Compound & Symmetry & Method & Magnetic moment [Bohr magnetons per atom] \\
\hline
trigonal IrPt2B3 & P-3m1, No. 164 & r2SCAN & 0.0 \\
ilmenite AgSbO3 & R-3 & r2SCAN+rVV10 & 0.0 \\
orthorhombic Ag2CdGeS4 & Pna21, No. 33 & r2SCAN+rVV10 & 0.0 \\
monoclinic ThTaO4Cl & P21/m, No. 11 & r2SCAN & 0.0 \\
monoclinic BiSbO3 & Cc, No. 9 & r2SCAN+rVV10 & 0.0 \\
matlockite-type strontium fluorobromide & P4/nmm, No. 129 & PBE & 0.0 \\
La3In & P63/mmc & LDA & 0.0 \\
LiYTe2 & P-3m1 & r2SCAN+rVV10 & 0.0 \\
KGaO2 & I-42d & r2SCAN+U & 0.0 \\
BaPt3ZnSi4 & Cmcm & r2SCAN+rVV10 & 0.0 \\
orthorhombic NaPt4As2 & Amm2, No. 38 & r2SCAN & 0.0 \\
Gd4Cu5Zn3 & Pm & PBE & 0.0 \\